First-principles data

monoclinic C18H14Cl2CoN2 [P2/c] by HSE06 => calculated band gap 3.58 eV
chalcopyrite AgInS2 [I-42d] by SCAN => calculated band gap 0.78 eV [measured: band gap 1.9 eV (chalcopyrite, direct, at unspecified low temperature, electroreflectance)]
tetragonal KNaLaNbO5 [P4/nmm], (100) slab, 8.6 Å slab by PBEsol => calculated band gap 3.00 eV
rhombohedral ordered In1.5Al0.5O3 [R-3] by HSE06 => calculated band gap 3.38 eV